Computed values

1. Ca3Ag2Al7 (space group R-3m), (01-12) surface, ending in AgAl2 over Ca: r²SCAN vacuum work function 3.59 eV
2. Sr3Fe2O7 (space group I4/mmm), (101) surface, ending in FeO over O and Sr: r²SCAN vacuum work function 3.97 eV
3. ZrIr (space group Pm-3m), (111) surface, ending in half a plane of Zr over Ir: r²SCAN vacuum work function 3.25 eV
4. Cu7Ag (space group P4/mmm), (100) surface, ending in Cu3Ag over 4 Cu: r²SCAN vacuum work function 4.37 eV
5. Pd21Ge8 (space group I41/a), (110) surface, ending in Pd over Ge: r²SCAN vacuum work function 4.53 eV
6. (111) Al2CV3 surface (space group P4_132, no. 213), top layer Al, then 3 Al: r²SCAN vacuum work function 4.59 eV
7. cobalt monosilicide (CoSi) (space group P2_1/c, no. 14), (100) face, non-spin-polarized: r²SCAN vacuum work function 5.04 eV [lab value: CoSi (P213): work function = 4.87 eV (polycrystal)]
8. AlSi2Zr2, (100) film, thickness ≈ 8 Å, indices referred to the ordered cell, Ga substituted for the outermost Al: PBEsol+D3(BJ)-ATM vacuum work function 4.17 eV
9. (100) IrPtSc2 surface (space group P4/mmm, no. 123), top layer 2 Sc, then IrPt: r²SCAN vacuum work function 3.73 eV
10. Fe4CoPt2Ni (space group P4mm), (110) surface, 5.7 Å film: GGA-PBEsol vacuum work function 5.00 eV
11. Sc16O15 (space group R-3m), (0001) surface, ending in half a plane of Sc over 4 O and 4 Sc: r²SCAN vacuum work function 3.88 eV
12. Y3Au (space group Pnma), (021) surface: r²SCAN vacuum work function 3.26 eV